compound	space group	functional	energy above the ground-state hull [meV atom⁻¹]	total DOS at the Fermi energy [per eV per atom]	unenhanced Sommerfeld coefficient γ [mJ/(mol K²)]	mass per unit volume [g/cc]
Cu₂NiMn₃O₈	R3̄m	r²SCAN+U	12	0.09	3.1	5.58